Task: estimate the HSE result for GaAlN2 [R3m].
Answer: calculated smallest direct gap 4.078 eV

Task: estimate the HISS result for Ta2PdS6 [C2/m] (+1.5% biaxial strain in the (001) plane, other dimensions held).
Answer: calculated smallest direct gap 1.228 eV

Task: estimate the HSE result for monoclinic CdNb2O6 (cadmium metaniobate) [#12] (-3.6% (001) biaxial strain).
Answer: calculated smallest direct gap 4.925 eV and median energy of the optical transitions 9.197 eV

Task: estimate the HSE result for cubic antiperovskite Sr3GeO [#221].
Answer: calculated smallest direct gap 0.258 eV

Q: What does HSE give for LiBa4CuC2O10 [I-42m] (+1.5% uniaxial strain along [100], other dimensions held)?
A: The calculated smallest direct gap is 3.428 eV, the energy relative to the unstrained cell is 1.376 meV/atom and the uniaxial stress, positive in tension is 2.040 GPa.

Q: What does rVV10 give for Be2SnPbAs4 [I-4] (at 3 GPa) (remark: doubtful: the gap is so narrow that the bands may be crossed or inverted)?
A: The calculated smallest direct gap is 0.299 eV.

Q: What does DD-PBE0 give for rhombohedral KAsF6 (potassium hexafluoroarsenate(V)) [#148] (-1.5% uniaxial strain parallel to [0001])?
A: The calculated smallest direct gap is 12.41 eV.

Q: What does DD-r2SCANH give for Y2C3N6 [C2/m] (-1.2% biaxial strain in the (001) plane)?
A: The calculated smallest direct gap is 4.443 eV.

Q: What does HSE give for rhombohedral Mg7Se3Te4 [#160]?
A: The calculated smallest direct gap is 2.598 eV and the hole mass (harmonic mean over directions) is 0.570 m_e.

Q: What does DD-r2SCANH give for Rb2AgAsF6 [Fm-3m]?
A: The calculated smallest direct gap is 6.588 eV.

Task: estimate the r2SCAN0 result for Mg3Hg3S4Se2 [P3m1].
Answer: calculated smallest direct gap 2.055 eV

Task: estimate the HSE result for tetragonal HfAg2MgSe4 [#82].
Answer: calculated smallest direct gap 3.242 eV, hole mass (harmonic mean over directions) 1.131 m_e, shear modulus (Hill average) 11.38 GPa, Young's modulus (Hill average) 31.53 GPa, elastic constant C11 56.61 GPa and elastic constant C12 39.75 GPa

Q: What does GW (G₀W₀@r2SCAN) give for tetragonal Cu2BeGeS4 [#82]?
A: The calculated smallest direct gap is 2.128 eV and the median energy of the optical transitions is 6.328 eV.

Q: What does HISS give for a sheet of TiSn2Pt2Se10 [C2/m] (2 layers)?
A: The calculated smallest direct gap is 1.454 eV.

Q: What does HISS give for trigonal PbGe8Si3 [#156]?
A: The calculated smallest direct gap is 0.208 eV.

Q: What does HSE give for Mg2Zn2Se3Te [R3m]?
A: The calculated smallest direct gap is 1.787 eV and the hole mass (harmonic mean over directions) is 0.343 m_e.

Q: What does optB88-vdW give for rhombohedral RbCsH2 [#160]?
A: The calculated smallest direct gap is 2.707 eV.

Q: What does r²SCAN give for cubic Sn3As4 [#215]?
A: The calculated smallest direct gap is 0.854 eV.

Q: What does HSE06+D3 give for monoclinic AuCl3 (auric chloride) [#14] (+1% (001) biaxial strain)?
A: The calculated smallest direct gap is 2.723 eV.

Q: What does HSE give for AgCuHgGeSe4 [I-4]?
A: The calculated smallest direct gap is 0.399 eV and the hole mass (harmonic mean over directions) is 0.132 m_e.

Task: estimate the HISS result for trigonal Sn2Pb4Se5Te [#156] (strained +2.4% in shear between [1-100] and [11-20]).
Answer: calculated smallest direct gap 0.415 eV

Task: estimate the HISS+SOC result for monoclinic Pd2Te2IBr3 [#6].
Answer: calculated smallest direct gap 0.968 eV

Task: estimate the LDA result for K6GaBAs4 [C2].
Answer: calculated smallest direct gap 1.218 eV

Q: What does M06-SX give for tetragonal TiCa2O4 [#139] (in the Ca2SiO4 lattice)?
A: The calculated smallest direct gap is 4.615 eV.

Q: What does HSE give for monoclinic Hg4Cd2S3Se3 [#8] (-1.6% (100) biaxial strain)?
A: The calculated smallest direct gap is 0.544 eV.

Q: What does HSE give for h-MgO [P63/mmc]?
A: The calculated smallest direct gap is 4.982 eV.
In experiments on MgO (NaCl type, Fm-3m), the band gap is 8.0 eV.

Q: What does GGA-PBEsol give for monoclinic LiSeAsS [#8] (+1% (100) biaxial strain, out-of-plane dimension fixed)?
A: The calculated smallest direct gap is 0.510 eV.

Task: estimate the HSE result for rhombohedral B7NAs6 [#146].
Answer: calculated smallest direct gap 3.239 eV

Q: What does TASK give for rhombohedral AgYOTe [#166]?
A: The calculated smallest direct gap is 1.299 eV.

Q: What does LDA give for monoclinic PdBaS2O6 [#15] (in the BaPdSe2O6 lattice)?
A: The calculated smallest direct gap is 1.194 eV.

Q: What does GGA-PBEsol give for InAl3Sb4 [P3m1]?
A: The calculated smallest direct gap is 0.569 eV.

Q: What does HSE06+D3 give for orthorhombic C4H16Cl6N2Pt [#71] (under an applied pressure of 2 GPa)?
A: The calculated smallest direct gap is 3.629 eV.